DFT results

IrHfSi (space group Pnma, no. 62) by r²SCAN -> enthalpy of formation -1.16 eV/atom
InLu₄N₃ (space group P6₃/mmc, no. 194) by r²SCAN -> enthalpy of formation -1.66 eV/atom
Ga₉Co₂Sr (space group P6/mmm, no. 191) by r²SCAN -> enthalpy of formation -0.31 eV/atom
Ni₂LaP₂ (space group I4/mmm, no. 139) by r²SCAN -> enthalpy of formation -1.06 eV/atom
Zn₃STe₂ (space group P6₃mc, no. 186) by r²SCAN -> enthalpy of formation -0.63 eV/atom
Be₂NiB (space group Pnma, no. 62) by r²SCAN -> enthalpy of formation -0.23 eV/atom
CdMg (space group Pmma, no. 51) by LDA -> enthalpy of formation -0.14 eV/atom [expt.: formation enthalpy -16.7 kJ/mol for CdMg (298 K)]
Co₄NbSc (space group F4̄3m, no. 216) by r²SCAN+rVV10 -> enthalpy of formation -0.06 eV/atom
Mn₄Ti₃Ge₄ (space group Immm, no. 71) by r²SCAN -> enthalpy of formation -0.38 eV/atom
AlZn₂AgTe₄ (space group I4̄2m, no. 121) by r²SCAN+rVV10 -> enthalpy of formation -0.46 eV/atom
AgK₂F₄ (space group P2₁/c, no. 14) by r²SCAN -> enthalpy of formation -2.31 eV/atom
Ca3Fe3(AsO4)4 (space group P21/c) by r²SCAN+U -> enthalpy of formation -2.06 eV/atom